At the r2SCAN level, barium tetragermanate-type BaSi4O9 (space group P321, no. 150) (at 600 K) shows a 50% quantile of the κ_L-weighted phonon frequency distribution for a 100 nm grain size of 139 cm⁻¹ and a 90% quantile of the κ_L-weighted phonon frequency distribution for a 100 nm grain size of 466 cm⁻¹.

At the r2SCAN+rVV10 level, monoclinic RhSbSe4 (space group C2/m, no. 12) (at 300 K) shows a 50% quantile of the κ_L-weighted phonon frequency distribution for a 100 nm grain size of 72 cm⁻¹ and a 90% quantile of the κ_L-weighted phonon frequency distribution for a 100 nm grain size of 125 cm⁻¹.

At the r2SCAN+U level, MnHfSnO6 (space group P42nm) (at 300 K) shows a 50% quantile of the κ_L-weighted phonon frequency distribution for a 100 nm grain size of 97 cm⁻¹ and a 90% quantile of the κ_L-weighted phonon frequency distribution for a 100 nm grain size of 245 cm⁻¹.

According to r2SCAN, rhombohedral AlCmO3 (space group R-3c, no. 167) (at 300 K) has a 50% quantile of the κ_L-weighted phonon frequency distribution for a 100 nm grain size of 213 cm⁻¹ and a 90% quantile of the κ_L-weighted phonon frequency distribution for a 100 nm grain size of 494 cm⁻¹.

At the r2SCAN level, PbZr3O8 (space group I-42m) (at 300 K) shows a 50% quantile of the κ_L-weighted phonon frequency distribution for a 100 nm grain size of 134 cm⁻¹ and a 90% quantile of the κ_L-weighted phonon frequency distribution for a 100 nm grain size of 433 cm⁻¹.

At the r2SCAN level, alpha-calcium zinc phosphate (at 600 K) shows a 50% quantile of the κ_L-weighted phonon frequency distribution for a 100 nm grain size of 49 cm⁻¹ and a 90% quantile of the κ_L-weighted phonon frequency distribution for a 100 nm grain size of 190 cm⁻¹.

According to r2SCAN, triclinic Sr3Ge2B6O16 (space group P-1, no. 2) (at 600 K) has a 50% quantile of the κ_L-weighted phonon frequency distribution for a 100 nm grain size of 68 cm⁻¹ and a 90% quantile of the κ_L-weighted phonon frequency distribution for a 100 nm grain size of 298 cm⁻¹.

According to r2SCAN, Sr2PbF6 (space group Immm) (at 300 K) has a 50% quantile of the κ_L-weighted phonon frequency distribution for a 100 nm grain size of 55 cm⁻¹ and a 90% quantile of the κ_L-weighted phonon frequency distribution for a 100 nm grain size of 200 cm⁻¹.

According to r2SCAN, K2Mo2O7 (space group P-1) (at 300 K) has a 50% quantile of the κ_L-weighted phonon frequency distribution for a 100 nm grain size of 46 cm⁻¹ and a 90% quantile of the κ_L-weighted phonon frequency distribution for a 100 nm grain size of 383 cm⁻¹.

According to r2SCAN+U, monoclinic Mn2Na3SbO6 (space group C2/m, no. 12) (at 600 K) has a 50% quantile of the κ_L-weighted phonon frequency distribution for a 100 nm grain size of 84 cm⁻¹ and a 90% quantile of the κ_L-weighted phonon frequency distribution for a 100 nm grain size of 234 cm⁻¹.

At the r2SCAN level, hexagonal Lu3Se4O12F (space group P63, no. 173) (at 300 K) shows a 50% quantile of the κ_L-weighted phonon frequency distribution for a 100 nm grain size of 40 cm⁻¹ and a 90% quantile of the κ_L-weighted phonon frequency distribution for a 100 nm grain size of 135 cm⁻¹.

According to r2SCAN, triclinic KPrS2O8 (space group P-1, no. 2) (at 300 K) has a 50% quantile of the κ_L-weighted phonon frequency distribution for a 100 nm grain size of 53 cm⁻¹ and a 90% quantile of the κ_L-weighted phonon frequency distribution for a 100 nm grain size of 186 cm⁻¹.